{"compound": "Bi2Te3-type diindium tritelluride", "method": "r2SCAN + spin-orbit coupling", "remark": "The undoped crystal's own electrons and holes change the coefficient by 10 μV/K or more up to 10²¹ per cm³ at 300 K, up to 10²¹ at 600 K and up to 10²¹ at 900 K, and the second set's often at heavier doping and lower temperature too. Those values hang on the overlap, and on giving electrons and holes the same relaxation time. r2SCAN can close a real gap. HSE06 gives these bands no gap", "undoped thermopower S at 600 K with relaxation time inversely proportional to the DOS [μV/K]": -3, "undoped thermopower S at 900 K with relaxation time inversely proportional to the DOS [μV/K]": -18}
{"compound": "gamma′-gallium(II) selenide", "method": "r2SCAN + spin-orbit coupling", "undoped thermopower S at 900 K with relaxation time inversely proportional to the DOS [μV/K]": -465}
{"compound": "W3Se2S4", "space_group": "P3m1, #156", "method": "r2SCAN + spin-orbit coupling", "remark": "The undoped crystal's own electrons and holes change the coefficient by 10 μV/K or more up to 10¹⁹ per cm³ at 900 K, and the second set's often at heavier doping and lower temperature too. Those values hang on the gap, and on giving electrons and holes the same relaxation time. r2SCAN usually makes a gap too narrow. HSE06 gives these bands a gap of 1.06 eV", "undoped thermopower S at 600 K with relaxation time inversely proportional to the DOS [μV/K]": 201, "undoped thermopower S at 900 K with relaxation time inversely proportional to the DOS [μV/K]": 150}
{"compound": "SnIrS", "space_group": "P21/c", "method": "r2SCAN + spin-orbit coupling", "remark": "The undoped crystal's own electrons and holes change the coefficient by 10 μV/K or more up to 10¹⁹ per cm³ at 600 K and up to 10¹⁹ at 900 K, and the second set's often at heavier doping and lower temperature too. Those values hang on the gap, and on giving electrons and holes the same relaxation time. r2SCAN usually makes a gap too narrow. HSE06 gives these bands a gap of 0.70 eV", "undoped thermopower S at 300 K with relaxation time inversely proportional to the DOS [μV/K]": 335, "undoped thermopower S at 600 K with relaxation time inversely proportional to the DOS [μV/K]": 254, "undoped thermopower S at 900 K with relaxation time inversely proportional to the DOS [μV/K]": 193}
{"compound": "AgHg2InS4", "space_group": "I-42m, #121", "method": "HSE06 + spin-orbit coupling", "undoped thermopower S at 600 K with relaxation time inversely proportional to the DOS [μV/K]": -743, "undoped thermopower S at 900 K with relaxation time inversely proportional to the DOS [μV/K]": -483}
{"compound": "CuNbF6", "space_group": "Fm-3m, #225", "method": "HSE06 + spin-orbit coupling", "remark": "The electrons are so heavy that they may hop rather than move in bands, which the calculation assumes", "undoped thermopower S at 900 K with relaxation time inversely proportional to the DOS [μV/K]": 917}
{"compound": "YRh3Si2", "space_group": "P6/mmm, #191", "method": "r2SCAN + spin-orbit coupling", "remark": "The undoped crystal's own electrons and holes change the coefficient by 10 μV/K or more up to 10²¹ per cm³ at 300 K, up to 10²¹ at 600 K and up to 10²¹ at 900 K, and the second set's often at heavier doping and lower temperature too. Those values, of which some even have their sign reversed, hang on the overlap, and on giving electrons and holes the same relaxation time. HSE06 gives these bands no gap", "undoped thermopower S at 300 K with relaxation time inversely proportional to the DOS [μV/K]": -2, "undoped thermopower S at 600 K with relaxation time inversely proportional to the DOS [μV/K]": -3, "undoped thermopower S at 900 K with relaxation time inversely proportional to the DOS [μV/K]": -8}
{"compound": "RhAs2 (rhodium diarsenide)", "space_group": "P21/c, #14", "method": "r2SCAN + spin-orbit coupling", "remark": "The undoped crystal's own electrons and holes change the coefficient by 10 μV/K or more up to 10¹⁹ per cm³ at 600 K and up to 10²⁰ at 900 K, and the second set's often at heavier doping and lower temperature too. Those values hang on the gap, and on giving electrons and holes the same relaxation time. r2SCAN usually makes a gap too narrow. HSE06 gives these bands a gap of 0.68 eV", "undoped thermopower S at 300 K with relaxation time inversely proportional to the DOS [μV/K]": -106, "undoped thermopower S at 600 K with relaxation time inversely proportional to the DOS [μV/K]": 89, "undoped thermopower S at 900 K with relaxation time inversely proportional to the DOS [μV/K]": 118}